Calculated properties

Within LDA, HfZr3Si4 [No. 6] is found to have a unit cell volume of 270.0 Å³ and a number of formula units Z of 2.
La4Pd3Sn [No. 25] was studied in BEEF-vdW, where its unit cell volume (Z = 1) equals 225.6 Å³.
tungsten trioxide [No. 14] was studied in r²SCAN+rVV10, where its unit cell volume equals 203.7 Å³, its number of atoms in the cell equals 16 and its volume per atom equals 12.73 Å³.
Within LDA, GeO2 [Pa-3] is found to have a unit-cell volume of 104.0 Å³ and a number of atoms in the cell of 12.
Within HSEsol, LiYBr2 [P63/mmc] is found to have a unit cell volume (8 atoms) of 175.3 Å³.
Within PBEsol, Cd2SSe [No. 156] is found to have a cell volume V of 210.2 Å³, a number of atoms in the cell of 8 and a volume per atom of 26.27 Å³.
Within r²SCAN, MoPd4Pt4 [No. 139] is found to have a cell volume of 270.0 Å³ and a number of formula units Z of 2.
CaS2O6 [R3] was studied in PBEsol+D3(BJ), where its unit cell volume (hexagonal axes) equals 439.6 Å³, its number of atoms in the cell equals 27 and its volume per atom equals 16.28 Å³.
Within SCAN, PdPb2 [No. 140] is found to have a unit-cell volume (12 atoms) of 280.1 Å³.
Yb2SeS [P4/mmm] was studied in r²SCAN, where its conventional cell volume equals 92.44 Å³ and its number of atoms in the cell equals 4.
Within r²SCAN, Ba2NiThO6 [C2/m] is found to have a cell volume (Z = 6) of 919.2 Å³.
ZrTaNi4 [F-43m] was studied in PET-OMat-S (machine-learned potential), where its unit cell volume (24 atoms) equals 322.0 Å³.
Within CHGNet 0.3.0 (machine-learned potential), TaVO5 [No. 107] is found to have a unit cell volume (Z = 2) of 245.7 Å³ and a volume per atom of 17.55 Å³.
Within r²SCAN+rVV10, WCI2 [Imm2] is found to have a cell volume (Z = 2) of 209.1 Å³ and a volume per atom of 26.14 Å³.
orthorhombic yttrium indium oxide was studied in PBEsol, where its conventional cell volume (20 atoms) equals 256.7 Å³.
Ni [Fm-3m] was studied in AM05, where its conventional cell volume equals 41.51 Å³, its number of atoms in the cell equals 4 and its volume per atom equals 10.38 Å³.
Co2Ir2CuRu2 [No. 6] was studied in r²SCAN, where its unit cell volume equals 181.8 Å³ and its number of atoms in the cell equals 14.
LiSbTeO6 [No. 149] was studied in r²SCAN, where its volume of the unit cell (Z = 1) equals 109.9 Å³ and its volume per atom equals 12.21 Å³.
Within r²SCAN, ScRu2Si2 [Pbcm] is found to have a unit-cell volume of 292.2 Å³ and a number of atoms in the cell of 20.
Y2Pt2Cu [No. 71] was studied in HSE06, where its unit cell volume (Z = 2) equals 202.1 Å³.
Al3SbO7 [R3m] was studied in HSE06, where its volume of the unit cell (hexagonal axes, Z = 3) equals 372.2 Å³.
Ba2AgO4 [No. 139] was studied in r²SCAN, where its unit cell volume equals 226.0 Å³, its number of atoms in the cell equals 14 and its volume per atom equals 16.14 Å³.
Within r²SCAN+D4, ZnCl2 [P42/nmc] is found to have a conventional cell volume of 144.1 Å³, a number of formula units Z of 2 and a volume per atom of 24.02 Å³.
Zr5TlC4Sb [No. 187] was studied in r²SCAN, where its unit cell volume equals 370.5 Å³ and its number of atoms in the cell equals 22.